Computed values

Compound & Symmetry & Functional & Energy above hull [meV/atom] & Cohesive energy [eV/atom] & States at Fermi level [per eV per atom] & Unenhanced Sommerfeld coefficient [mJ/(mol K²)] & Density [g/cm³] \\
\hline
Mg3Pd & No. 63 & DFT-r2SCAN & 35 & 2.69 & 0.35 & 3.28 & 3.78 \\